Task: estimate the DFT-r2SCAN result for Y4MgGa3 (P4/mmm).
Answer: minimum Y–Ga interatomic distance 3.10 Å and minimum Y–Mg interatomic distance 3.16 Å